First-principles data

Ac3K4O8Y [No. 166] by r²SCAN shifted to the HSE06 gap + SOC => direct optical absorption onset E_onset at 1 μm⁻¹ 4.71 eV, calculated onset–gap separation (E_onset − E_gap) 0.55 eV, direct optical absorption onset E_onset at 10 μm⁻¹ 5.41 eV, direct absorption coefficient at 589 nm 0.00 per μm, ideal solar conversion efficiency of a 0.5 micron thick PV cell without phonon-assisted absorption 0.0 %
As2CuO6 [No. 15] by r²SCAN shifted to the HSE06 gap => direct optical absorption onset E_onset at 1 μm⁻¹ 3.88 eV, calculated onset–gap separation (E_onset − E_gap) 0.28 eV, direct optical absorption onset E_onset at 10 μm⁻¹ 3.97 eV, direct absorption coefficient at 589 nm 0.00 per μm, ideal solar conversion efficiency of a 0.5 micron thick PV cell without phonon-assisted absorption 0.1 %
tetragonal BiBrO [No. 129] by r²SCAN+rVV10 shifted to the HSE06 gap => direct optical absorption onset E_onset at 1 μm⁻¹ 3.80 eV, calculated onset–gap separation (E_onset − E_gap) 0.76 eV, direct optical absorption onset E_onset at 10 μm⁻¹ 4.29 eV, direct absorption coefficient at 589 nm 0.00 per μm, ideal solar conversion efficiency of a 0.5 micron thick PV cell without phonon-assisted absorption 0.3 %
KBaAsO4 [Pnma] by r²SCAN shifted to the HSE06 gap => direct optical absorption onset E_onset at 1 μm⁻¹ 6.42 eV, calculated onset–gap separation (E_onset − E_gap) 0.38 eV, direct optical absorption onset E_onset at 10 μm⁻¹ 7.11 eV, direct absorption coefficient at 589 nm 0.00 per μm, ideal solar conversion efficiency of a 0.5 micron thick PV cell without phonon-assisted absorption 0.0 %
CsI3LiRb [No. 63] by r²SCAN+rVV10 shifted to the HSE06 gap => direct optical absorption onset E_onset at 1 μm⁻¹ 5.05 eV, calculated onset–gap separation (E_onset − E_gap) 0.28 eV, direct optical absorption onset E_onset at 10 μm⁻¹ 5.77 eV, direct absorption coefficient at 589 nm 0.00 per μm, ideal solar conversion efficiency of a 0.5 micron thick PV cell without phonon-assisted absorption 0.0 %
Cs2TlIBr2 [I4/mmm] by r²SCAN+rVV10 shifted to the HSE06 gap => direct optical absorption onset E_onset at 1 μm⁻¹ 3.53 eV, calculated onset–gap separation (E_onset − E_gap) 0.00 eV, direct optical absorption onset E_onset at 10 μm⁻¹ 4.22 eV, direct absorption coefficient at 589 nm 0.00 per μm, ideal solar conversion efficiency of a 0.5 micron thick PV cell without phonon-assisted absorption 1.1 %
Br4InLiMn [No. 11] by r²SCAN+U+rVV10 shifted to the HSE06 gap => direct optical absorption onset E_onset at 1 μm⁻¹ 4.17 eV, calculated onset–gap separation (E_onset − E_gap) 0.11 eV, direct optical absorption onset E_onset at 10 μm⁻¹ 4.37 eV, direct absorption coefficient at 589 nm 0.00 per μm, ideal solar conversion efficiency of a 0.5 micron thick PV cell without phonon-assisted absorption 0.0 %
FrIO8P2 [No. 12] by r²SCAN shifted to the HSE06 gap => direct optical absorption onset E_onset at 1 μm⁻¹ 3.91 eV, calculated onset–gap separation (E_onset − E_gap) 0.28 eV, direct optical absorption onset E_onset at 10 μm⁻¹ 4.04 eV, direct absorption coefficient at 589 nm 0.00 per μm, ideal solar conversion efficiency of a 0.5 micron thick PV cell without phonon-assisted absorption 0.1 %
H9Li15N8 [No. 7] by r²SCAN shifted to the HSE06 gap => direct optical absorption onset E_onset at 1 μm⁻¹ 4.02 eV, calculated onset–gap separation (E_onset − E_gap) 0.12 eV, direct optical absorption onset E_onset at 10 μm⁻¹ 4.69 eV, direct absorption coefficient at 589 nm 0.00 per μm, ideal solar conversion efficiency of a 0.5 micron thick PV cell without phonon-assisted absorption 0.0 %
CsRbSe [Pnma] by r²SCAN+rVV10 shifted to the HSE06 gap => direct optical absorption onset E_onset at 1 μm⁻¹ 3.20 eV, calculated onset–gap separation (E_onset − E_gap) 0.25 eV, direct optical absorption onset E_onset at 10 μm⁻¹ 3.91 eV, direct absorption coefficient at 589 nm 0.00 per μm, ideal solar conversion efficiency of a 0.5 micron thick PV cell without phonon-assisted absorption 2.7 %
FeHLiO7P2 [No. 2] by r²SCAN+U shifted to the HSE06 gap => direct optical absorption onset E_onset at 1 μm⁻¹ 5.12 eV, calculated onset–gap separation (E_onset − E_gap) 0.81 eV, direct optical absorption onset E_onset at 10 μm⁻¹ 7.13 eV, direct absorption coefficient at 589 nm 0.00 per μm, ideal solar conversion efficiency of a 0.5 micron thick PV cell without phonon-assisted absorption 0.0 %
Br6Cs3NaRb2 [No. 12] by r²SCAN+rVV10 shifted to the HSE06 gap => direct optical absorption onset E_onset at 1 μm⁻¹ 5.41 eV, calculated onset–gap separation (E_onset − E_gap) 0.03 eV, direct optical absorption onset E_onset at 10 μm⁻¹ 6.17 eV, direct absorption coefficient at 589 nm 0.00 per μm, ideal solar conversion efficiency of a 0.5 micron thick PV cell without phonon-assisted absorption 0.0 %
BiCl3 [No. 62] by r²SCAN+rVV10 shifted to the HSE06 gap => direct optical absorption onset E_onset at 1 μm⁻¹ 4.47 eV, calculated onset–gap separation (E_onset − E_gap) 0.18 eV, direct optical absorption onset E_onset at 10 μm⁻¹ 4.60 eV, direct absorption coefficient at 589 nm 0.00 per μm, ideal solar conversion efficiency of a 0.5 micron thick PV cell without phonon-assisted absorption 0.0 %
dittmarite-type NH4MnPO4·H2O by r²SCAN+U+rVV10 shifted to the HSE06 gap => direct optical absorption onset E_onset at 1 μm⁻¹ 6.33 eV, calculated onset–gap separation (E_onset − E_gap) 1.39 eV, direct optical absorption onset E_onset at 10 μm⁻¹ 7.71 eV, direct absorption coefficient at 589 nm 0.00 per μm, ideal solar conversion efficiency of a 0.5 micron thick PV cell without phonon-assisted absorption 0.0 %
C18H10F2N2O [No. 2] by r²SCAN+rVV10 shifted to the HSE06 gap => direct optical absorption onset E_onset at 1 μm⁻¹ 3.78 eV, calculated onset–gap separation (E_onset − E_gap) 0.01 eV, direct optical absorption onset E_onset at 10 μm⁻¹ 3.80 eV, direct absorption coefficient at 589 nm 0.00 per μm, ideal solar conversion efficiency of a 0.5 micron thick PV cell without phonon-assisted absorption 0.3 %
Ge(SeO3)2 [P21/c] by r²SCAN shifted to the HSE06 gap => direct optical absorption onset E_onset at 1 μm⁻¹ 5.89 eV, calculated onset–gap separation (E_onset − E_gap) 0.06 eV, direct optical absorption onset E_onset at 10 μm⁻¹ 6.28 eV, direct absorption coefficient at 589 nm 0.00 per μm, ideal solar conversion efficiency of a 0.5 micron thick PV cell without phonon-assisted absorption 0.0 %
Cl7Np2Rb [No. 65] by r²SCAN+rVV10 shifted to the HSE06 gap => direct optical absorption onset E_onset at 1 μm⁻¹ 3.58 eV, calculated onset–gap separation (E_onset − E_gap) 0.05 eV, direct absorption coefficient at 589 nm 0.00 per μm, ideal solar conversion efficiency of a 0.5 micron thick PV cell without phonon-assisted absorption 0.9 %
C22H32N2NiO10 [No. 1] by r²SCAN+rVV10 shifted to the HSE06 gap => direct optical absorption onset E_onset at 1 μm⁻¹ 4.57 eV, calculated onset–gap separation (E_onset − E_gap) 0.03 eV, direct optical absorption onset E_onset at 10 μm⁻¹ 5.51 eV, direct absorption coefficient at 589 nm 0.00 per μm, ideal solar conversion efficiency of a 0.5 micron thick PV cell without phonon-assisted absorption 0.0 %
GdLaO8V2 [No. 119] by r²SCAN shifted to the HSE06 gap => direct optical absorption onset E_onset at 1 μm⁻¹ 4.80 eV, calculated onset–gap separation (E_onset − E_gap) 0.29 eV, direct optical absorption onset E_onset at 10 μm⁻¹ 5.19 eV, direct absorption coefficient at 589 nm 0.00 per μm, ideal solar conversion efficiency of a 0.5 micron thick PV cell without phonon-assisted absorption 0.0 %
Li2PbMg3O6 [C2/m] by r²SCAN shifted to the HSE06 gap => direct optical absorption onset E_onset at 1 μm⁻¹ 3.77 eV, calculated onset–gap separation (E_onset − E_gap) 0.23 eV, direct optical absorption onset E_onset at 10 μm⁻¹ 4.14 eV, direct absorption coefficient at 589 nm 0.00 per μm, ideal solar conversion efficiency of a 0.5 micron thick PV cell without phonon-assisted absorption 0.3 %
Tl2ZnBr4 [P21/m] by r²SCAN shifted to the HSE06 gap + SOC => direct optical absorption onset E_onset at 1 μm⁻¹ 3.84 eV, calculated onset–gap separation (E_onset − E_gap) 0.07 eV, direct optical absorption onset E_onset at 10 μm⁻¹ 4.25 eV, direct absorption coefficient at 589 nm 0.00 per μm, ideal solar conversion efficiency of a 0.5 micron thick PV cell without phonon-assisted absorption 0.2 %
CuO6Se2Sr [No. 15] by r²SCAN shifted to the HSE06 gap => direct optical absorption onset E_onset at 1 μm⁻¹ 4.05 eV, calculated onset–gap separation (E_onset − E_gap) 0.02 eV, direct optical absorption onset E_onset at 10 μm⁻¹ 4.05 eV, direct absorption coefficient at 589 nm 0.00 per μm, ideal solar conversion efficiency of a 0.5 micron thick PV cell without phonon-assisted absorption 0.0 %
CaI5K2Rb [No. 71] by r²SCAN+rVV10 shifted to the HSE06 gap => direct optical absorption onset E_onset at 1 μm⁻¹ 4.67 eV, calculated onset–gap separation (E_onset − E_gap) 0.41 eV, direct optical absorption onset E_onset at 10 μm⁻¹ 5.32 eV, direct absorption coefficient at 589 nm 0.00 per μm, ideal solar conversion efficiency of a 0.5 micron thick PV cell without phonon-assisted absorption 0.0 %
BrLuO3Ti [No. 12] by r²SCAN shifted to the HSE06 gap => direct optical absorption onset E_onset at 1 μm⁻¹ 4.19 eV, calculated onset–gap separation (E_onset − E_gap) 0.03 eV, direct optical absorption onset E_onset at 10 μm⁻¹ 4.93 eV, direct absorption coefficient at 589 nm 0.00 per μm, ideal solar conversion efficiency of a 0.5 micron thick PV cell without phonon-assisted absorption 0.0 %